Calculated properties

| Formula | Symmetry | Case | Method | Remark | Result |
|---|---|---|---|---|---|
| monoclinic PaSeBr2 | P21/m, no. 11 | - | r²SCAN+rVV10 | - | electron density of states mass 12 m_e; effective density of conduction states at 300 K 1e+21 per cm³; distance to the next conduction band of its spin 0.03 eV; hole density of states mass 28 m_e; effective density of valence states at 300 K 3.6e+21 per cm³; distance to the next valence band of its spin 0.04 eV |
| tetragonal Y4Rh5In | P4/mmm, no. 123 | - | DFT-r2SCAN | - | colour CIELAB (L*) 73; colour CIELAB (a*) 3; colour CIELAB (b*) 14; colour CIELAB (C*) 14 |
| cubic Fe3ScO6 | Ia-3, no. 206 | - | DFT-r2SCAN | - | bulk modulus 197 GPa |
| CuS | F-43m | - | DFT-r2SCAN | - | states at the Fermi level 0.82 per eV per atom |
| amorphous Si85Ti8Mg7 oxynitride with 33% N | - | - | DFT-r2SCAN | a learned potential made the glass | computed gap with tail states 2.380 eV |
| Ti2Au2In | P4/mbm | - | DFT-r2SCAN | - | reflectance (450 nm) 53 %; reflectance (550 nm) 57 %; reflectance (633 nm) 56 %; reflectance (650 nm) 56 % |
| YAB (YAl3(BO3)4) | R32 | B vacancy, site 9e at 0.56 0 0.5 | r²SCAN with HSE06 band edges | further charges may be stable | transition level above valence band (+2/+1) 0.91 eV; transition level below conduction band (+2/+1) 6.46 eV; transition level above valence band (+1/-1) 2.32 eV; transition level below conduction band (+1/-1) 5.05 eV; transition level above valence band (-1/-2) 3.47 eV; transition level below conduction band (-1/-2) 3.90 eV |
| tetragonal AgCu2SbSe4 | I-42m, no. 121 | mercury substituting for silver, site fraction 1/4 | DFT-r2SCAN | - | density of states within about 0.4 eV of the Fermi level 0.272 states/eV per atom |